Calculated properties

hexagonal YMg2Cu9 intermetallic (space group P6_3/mmc) by r2SCAN => conventional cell volume 342.0 Å³, number of formula units Z 2
tetragonal Cs2POF5 (space group I4mm) by r2SCAN (remark: doubtful: two programs disagree under PBEsol) => conventional cell volume (18 atoms) 352.5 Å³
monoclinic Tl2Se3O9 (space group P2_1/c) by r²SCAN+rVV10 => conventional cell volume (Z = 4) 849.5 Å³, volume per atom 15.17 Å³
Li3AuO (space group Pm-3m) by r²SCANh => conventional cell volume 60.30 Å³, number of formula units Z 1
cubic Y2PdAg intermetallic (space group Fm-3m) by MACE-MPA-0 (machine-learned potential) => conventional cell volume 368.8 Å³, number of atoms in the cell 16, volume per atom 23.05 Å³
triclinic GaAlBe2Si2As6 (space group P1) by r2SCAN => conventional cell volume 242.4 Å³, number of formula units Z 1
monoclinic LaYGaN3 (lanthanum yttrium gallium nitride) (space group C2/c) by r²SCAN+rVV10 => conventional cell volume (48 atoms) 693.6 Å³
hexagonal AlSb (aluminum antimonide) (space group P6_3/mmc) by LDA => conventional cell volume (Z = 2) 90.24 Å³, volume per atom 22.56 Å³